{"formula": "Sr2Zn5Al3", "sg": "P-4m2", "xc": "DFT (r2SCAN)", "R at λ = 450 nm [%]": 59, "R at λ = 550 nm [%]": 57, "R at λ = 633 nm [%]": 62, "R at λ = 650 nm [%]": 63}
{"formula": "MnCoAs₂", "sg": "#164", "xc": "DFT (r2SCAN)", "R at λ = 450 nm [%]": 47, "R at λ = 550 nm [%]": 52, "R at λ = 633 nm [%]": 56, "R at λ = 650 nm [%]": 55}
{"formula": "Ba₂AgTl₃", "sg": "#8", "xc": "DFT (r2SCAN)", "R at λ = 450 nm [%]": 57, "R at λ = 550 nm [%]": 54, "R at λ = 633 nm [%]": 56, "R at λ = 650 nm [%]": 57}
{"formula": "YIr₄Sn₆", "sg": "#121", "xc": "DFT (r2SCAN)", "R at λ = 450 nm [%]": 47, "R at λ = 550 nm [%]": 43, "R at λ = 633 nm [%]": 41, "R at λ = 650 nm [%]": 41}
{"formula": "Hf3Cu2", "sg": "I4/mmm", "xc": "DFT (r2SCAN)", "R at λ = 450 nm [%]": 51, "R at λ = 550 nm [%]": 53, "R at λ = 633 nm [%]": 57, "R at λ = 650 nm [%]": 56}
{"formula": "Zr3Ir2Au3", "sg": "P-62m", "xc": "DFT (r2SCAN)", "R at λ = 450 nm [%]": 50, "R at λ = 550 nm [%]": 46, "R at λ = 633 nm [%]": 51, "R at λ = 650 nm [%]": 53}
{"formula": "Y3BiSb2", "sg": "P-3m1", "xc": "r²SCAN+rVV10", "R at λ = 450 nm [%]": 39, "R at λ = 550 nm [%]": 40, "R at λ = 633 nm [%]": 41, "R at λ = 650 nm [%]": 40}
{"formula": "Sr2Pd3Sn4", "sg": "Fmmm", "xc": "DFT (r2SCAN)", "R at λ = 450 nm [%]": 55, "R at λ = 550 nm [%]": 58, "R at λ = 633 nm [%]": 60, "R at λ = 650 nm [%]": 59}
{"formula": "CsIn₂Bi₂", "sg": "#139", "xc": "r²SCAN+rVV10", "R at λ = 450 nm [%]": 45, "R at λ = 550 nm [%]": 45, "R at λ = 633 nm [%]": 45, "R at λ = 650 nm [%]": 45}
{"formula": "BaAu₇Ge₂", "sg": "#65", "xc": "DFT (r2SCAN)", "R at λ = 450 nm [%]": 48, "R at λ = 550 nm [%]": 43, "R at λ = 633 nm [%]": 48, "R at λ = 650 nm [%]": 50}
{"formula": "CeFe₄Al₈", "sg": "#139", "xc": "DFT (r2SCAN)", "R at λ = 450 nm [%]": 50, "R at λ = 550 nm [%]": 52, "R at λ = 633 nm [%]": 55, "R at λ = 650 nm [%]": 55}
{"formula": "CuAlTiS₄", "sg": "#74", "xc": "DFT (r2SCAN)", "R at λ = 450 nm [%]": 24, "R at λ = 550 nm [%]": 25, "R at λ = 633 nm [%]": 35, "R at λ = 650 nm [%]": 37}
{"formula": "ZrPd2Pt8", "sg": "C2/m", "xc": "DFT (r2SCAN)", "R at λ = 450 nm [%]": 61, "R at λ = 550 nm [%]": 69, "R at λ = 633 nm [%]": 72, "R at λ = 650 nm [%]": 72}
{"formula": "Ag₄InGa₂", "sg": "#65", "xc": "DFT (r2SCAN)", "R at λ = 450 nm [%]": 72, "R at λ = 550 nm [%]": 73, "R at λ = 633 nm [%]": 72, "R at λ = 650 nm [%]": 72}
{"formula": "Fe2Rh", "sg": "Cmcm", "xc": "DFT (r2SCAN)", "R at λ = 450 nm [%]": 55, "R at λ = 550 nm [%]": 55, "R at λ = 633 nm [%]": 55, "R at λ = 650 nm [%]": 55}
{"formula": "Pd₃Pt₂In₂", "sg": "#12", "xc": "DFT (r2SCAN)", "R at λ = 450 nm [%]": 52, "R at λ = 550 nm [%]": 57, "R at λ = 633 nm [%]": 61, "R at λ = 650 nm [%]": 62}
{"formula": "Sc₃AuAl₃Sn₂", "sg": "#189", "xc": "DFT (r2SCAN)", "R at λ = 450 nm [%]": 48, "R at λ = 550 nm [%]": 48, "R at λ = 633 nm [%]": 54, "R at λ = 650 nm [%]": 55}
{"formula": "La2CoPdN", "sg": "P4/mmm", "xc": "DFT (r2SCAN)", "R at λ = 450 nm [%]": 47, "R at λ = 550 nm [%]": 48, "R at λ = 633 nm [%]": 50, "R at λ = 650 nm [%]": 49}
{"formula": "Zr₄AlN₂", "sg": "#63", "xc": "DFT (r2SCAN)", "R at λ = 450 nm [%]": 47, "R at λ = 550 nm [%]": 48, "R at λ = 633 nm [%]": 50, "R at λ = 650 nm [%]": 50}
{"formula": "SrMgPd", "sg": "#62", "xc": "DFT (r2SCAN)", "R at λ = 450 nm [%]": 53, "R at λ = 550 nm [%]": 62, "R at λ = 633 nm [%]": 65, "R at λ = 650 nm [%]": 65}
{"formula": "Ag₂Zn₃Al₃", "sg": "#12", "xc": "DFT (r2SCAN)", "R at λ = 450 nm [%]": 80, "R at λ = 550 nm [%]": 75, "R at λ = 633 nm [%]": 75, "R at λ = 650 nm [%]": 75}
{"formula": "Hf₂NiSi₂", "sg": "#127", "xc": "DFT (r2SCAN)", "R at λ = 450 nm [%]": 45, "R at λ = 550 nm [%]": 49, "R at λ = 633 nm [%]": 56, "R at λ = 650 nm [%]": 57}
{"formula": "LaAg₂", "sg": "#63", "xc": "DFT (r2SCAN)", "R at λ = 450 nm [%]": 57, "R at λ = 550 nm [%]": 58, "R at λ = 633 nm [%]": 59, "R at λ = 650 nm [%]": 60}
{"formula": "Ag3ZnGa", "sg": "C2/m", "xc": "DFT (r2SCAN)", "R at λ = 450 nm [%]": 69, "R at λ = 550 nm [%]": 73, "R at λ = 633 nm [%]": 71, "R at λ = 650 nm [%]": 70}